First-principles data

Compound & System & Method & Average linear thermal expansion coefficient at 300 K [10⁻⁶/K] & Gruneisen gamma at 300 K & Heat capacity at constant pressure (300 K) [J/(mol K)] & Entropy S at T = 298.15 K [J/(mol K)] \\
\hline
B1 scandium monosulfide (ScS) & at 7.5 GPa & PBEsol & 8.975 & 1.668 & 44.82 & 48.24 \\